{"formula": "SiGe(110)/AlP(110) heterojunction", "xc": "HSE06", "remark": "not checked against measurements", "VBO (SiGe − AlP) [eV]": 1.55}